Compound  Symmetry  Theory  Effective mass of electrons [m_0]  experiment
chalcopyrite ZnSiP2  I-42d  TASK  0.35  electron mass 0.4 m_e (single crystal)
tetragonal BiSeO  I4/mmm, No. 139  r²SCAN  0.28  -
orthorhombic Ga4HCl6  Pmn2_1, No. 31  r2SCAN+rVV10  0.93  -
Cd3HgSSeTe2  Cm  TPSS  0.04  -
tetragonal Mg4ZnS5  I-4m2, No. 119  mBJ  0.34  -
rhombohedral GaAsO3  R3m, No. 160  r²SCAN  0.37  -
orthorhombic Rb2PbSe2  Ibam, No. 72  AK13  2.27  -
monoclinic AgAuSnO2  C2/c, No. 15  r²SCAN  0.45  -